Computed values

Formula; Symmetry; lab value; Theory; Remark; Enthalpy of formation [eV atom⁻¹]
CeCoIn5; P4/mmm; -; DFT (LDA); -; -0.30
full-Heusler ZrCo2Ga; -; -; RPA@PBEsol; doubtful: it includes the strain energy of another functional's geometry; -0.41
Ti3Pt2Si3; Cmcm; -; DFT (r2SCAN); -; -0.93
K2TlPbCl6; P21/c; -; r2SCAN+rVV10; -; -1.62
orthorhombic SnSe; Pnma; formation enthalpy = -88.7 kJ/mol, or -0.46 eV/atom (298.15 K); OFR2; -; -0.44
MnNiGa4; P4/mmm; -; DFT (LDA); doubtful: it includes the strain energy of another functional's geometry; -0.18
RbSr2NpO6; P21/c; -; DFT (r2SCAN); -; -2.87
HgBe4Se5; C2; -; r2SCAN+rVV10; -; -0.76